Simulation summary

r2SCAN predicts that Ca₈LaPd₆ (space group R-3, #148) has an energy above the convex hull of 46 meV per atom, a cohesive energy of 3.60 eV/atom, a total DOS at the Fermi energy of 0.34 per eV per atom, a bare Sommerfeld coefficient of 12.2 mJ/(mol K²) and a theoretical density of 4.61 g cm⁻³.